Eu₂CuAu₃Ge₄ [C222] | SevenNet-l3i5 (machine-learned potential) | unit cell volume (20 atoms): 411.7 Å³
ordered AgAl₀.₂₅Ga₀.₇₅O₂ [R3̄m] | PBEsol | unit cell volume (hexagonal axes, 48 atoms): 560.9 Å³ | volume per atom: 11.69 Å³
ZrPdIn [Cmcm] | r2SCAN | unit cell volume (Z = 4): 232.5 Å³
seleninyl difluoride (SeOF₂) [Pca2₁] | r2SCAN+D3(BJ) | unit cell volume: 252.6 Å³ | number of atoms in the cell: 16
HfTaMo₂ [P4/mmm] | PBEsol | unit cell volume (Z = 1): 67.86 Å³ | volume per atom: 16.97 Å³
marcasite-type ruthenium diarsenide [Pnnm] | r2SCAN+rVV10 | unit cell volume (Z = 2): 100.3 Å³
zinc-blende manganese monoselenide [F4̄3m] | LDA (remark: not the ground state) | unit cell volume (Z = 4): 176.9 Å³
Rb₃CsAg₂Bi₂ [Pm] | PET-OMat-S (machine-learned potential) | unit cell volume: 344.1 Å³ | number of formula units Z: 1
Cd₅ZnSTe₅ [P3m1] | r2SCAN+SOC | unit cell volume (Z = 1): 388.7 Å³
orthorhombic I [Cmce] | PBEsol | unit cell volume (8 atoms): 317.9 Å³
K2CaTiS4 [P2/m] | PET-OMat-S (machine-learned potential) | unit cell volume (8 atoms): 192.0 Å³ | volume per atom: 24.00 Å³
Ba₃La₃As₂PSe₃ [Cm] | B3PW91 | unit cell volume (Z = 2): 784.0 Å³
Ta4Mo [R-3m] | EAM (force field) | unit cell volume (hexagonal axes): 262.1 Å³ | number of formula units Z: 3
Tl2SbBi [P-4m2] | LDA | unit cell volume (Z = 1): 148.5 Å³
Mg₃Pd₂Ga₂ [R3̄m] | r2SCAN | unit cell volume (hexagonal axes, Z = 3): 357.8 Å³
SnSi₅Ge₆ [P3m1] | PBEsol | unit cell volume (12 atoms): 277.6 Å³ | volume per atom: 23.13 Å³
TaPd₆Pt [I4/mmm] | r2SCAN | unit cell volume (16 atoms): 242.6 Å³
TaMnGe [P-62m] | r2SCAN (remark: doubtful) | unit cell volume (9 atoms): 136.6 Å³
BaPd₄Si₂ [P4₂/mnm] | r2SCAN | unit cell volume: 249.8 Å³ | number of formula units Z: 2 | volume per atom: 17.84 Å³
Ag₂Cu₃In₅ [P3m1] | PBEsol | unit cell volume (Z = 1): 190.6 Å³ | volume per atom: 19.06 Å³
Ti3Ru2CoAl3 [P-62m] | PBEsol | unit cell volume: 128.8 Å³ | number of atoms in the cell: 9
KMoAsS [R3m] | r2SCAN+rVV10 | unit cell volume (hexagonal axes, Z = 3): 241.7 Å³ | volume per atom: 20.14 Å³
monoclinic LaCu₆ | r2SCAN | unit cell volume (28 atoms): 416.6 Å³ | volume per atom: 14.88 Å³
BeHg₃S₄ [I4̄2m] | HSE06 | unit cell volume: 357.2 Å³ | number of formula units Z: 2
TlGaO2 [P41212] | r2SCAN | unit cell volume (Z = 4): 262.7 Å³ | volume per atom: 16.42 Å³
WCuAl [P4/nmm] | MACE-MPA-0 (machine-learned potential) | unit cell volume: 86.98 Å³ | number of formula units Z: 2
Zn₇In₂As₂Se₇ [F222] | r2SCAN | unit cell volume (72 atoms): 1732 Å³ | volume per atom: 24.06 Å³
AlInN2 [P4/mmm] | r2SCAN+D3(BJ) | unit cell volume (4 atoms): 42.56 Å³ | volume per atom: 10.64 Å³
In₂PSb [R3m] | N12 | unit cell volume (hexagonal axes): 711.2 Å³ | number of formula units Z: 6 | volume per atom: 29.63 Å³
LuNi₂Ge₂ [I4/mmm] | r2SCAN | unit cell volume (10 atoms): 154.1 Å³
Ba₂In₂Bi₂P [C2/m] | PBEsol | unit cell volume (14 atoms): 448.3 Å³
AuInGa₂ [P4/mmm] | PET-OMat-S (machine-learned potential) | unit cell volume: 82.85 Å³ | number of formula units Z: 1